First-principles data

Within r²SCAN, Na(H3PO4)(H2PO4) [P21/c] is found to have an elastic stiffness constant C11 of 36.0 GPa, an elastic stiffness constant C12 of 19.3 GPa, an elastic stiffness constant C13 of 22.8 GPa, an elastic stiffness constant C22 of 55.2 GPa, an elastic stiffness constant C23 of 27.5 GPa and an elastic stiffness constant C33 of 46.5 GPa.
Within r²SCAN+U, Sr2CoScO5 [P2_1] is found to have an elastic stiffness constant C44 of 57.8 GPa, an elastic stiffness constant C55 of 62.2 GPa, an elastic stiffness constant C66 of 45.9 GPa, an elastic stiffness constant C15 of -1.8 GPa, an elastic stiffness constant C25 of -0.4 GPa and an elastic stiffness constant C35 of -2.9 GPa.
Sr2NiCuSn4 [Amm2] was studied in r²SCAN, where its elastic stiffness constant C44 equals 27.9 GPa, its elastic stiffness constant C55 equals 42.3 GPa and its elastic stiffness constant C66 equals 34.2 GPa.
Within r²SCAN, AgPt3O6 [Cmmm] is found to have an elastic stiffness constant C44 of 33.7 GPa, an elastic stiffness constant C55 of 53.6 GPa and an elastic stiffness constant C66 of 127 GPa.
barium bismuth oxide [C2/m] was studied in r²SCAN, where its elastic stiffness constant C11 equals 104 GPa, its elastic stiffness constant C12 equals 34.8 GPa, its elastic stiffness constant C13 equals 23.8 GPa, its elastic stiffness constant C22 equals 213 GPa, its elastic stiffness constant C23 equals 52.9 GPa and its elastic stiffness constant C33 equals 109 GPa.
Within r²SCAN+U, Fe3TiO6 [P1] is found to have an elastic stiffness constant C11 of 338 GPa, an elastic stiffness constant C12 of 166 GPa, an elastic stiffness constant C13 of 141 GPa, an elastic stiffness constant C22 of 307 GPa, an elastic stiffness constant C23 of 134 GPa and an elastic stiffness constant C33 of 291 GPa.
Within r²SCAN+rVV10, C18H20N4NiO6 [P-1] is found to have an elastic stiffness constant C45 of -2.1 GPa, an elastic stiffness constant C46 of -1.0 GPa and an elastic stiffness constant C56 of 2.7 GPa.
Within r²SCAN+U, Ni2MnRhO6 [R3] is found to have an elastic stiffness constant C15 of 11.4 GPa.
Within r²SCAN, Ag2CuSn [F-43m] is found to have an elastic stiffness constant C11 of 96.1 GPa, an elastic stiffness constant C12 of 96.5 GPa and an elastic stiffness constant C44 of 39.1 GPa.
Within r²SCAN, HfPtCuZn [F-43m] is found to have an elastic stiffness constant C11 of 185 GPa, an elastic stiffness constant C12 of 160 GPa and an elastic stiffness constant C44 of 40.1 GPa.
Within r²SCAN, Au3SnSb2 [I4/mmm] is found to have an elastic stiffness constant C11 of 119 GPa, an elastic stiffness constant C12 of 106 GPa, an elastic stiffness constant C13 of 38.9 GPa, an elastic stiffness constant C33 of 128 GPa, an elastic stiffness constant C44 of 9.1 GPa and an elastic stiffness constant C66 of 63.0 GPa.
Pt9ZnGa2 [P4/mmm] was studied in r²SCAN, where its elastic stiffness constant C11 equals 317 GPa, its elastic stiffness constant C12 equals 202 GPa, its elastic stiffness constant C13 equals 200 GPa, its elastic stiffness constant C33 equals 316 GPa, its elastic stiffness constant C44 equals 100 GPa and its elastic stiffness constant C66 equals 103 GPa.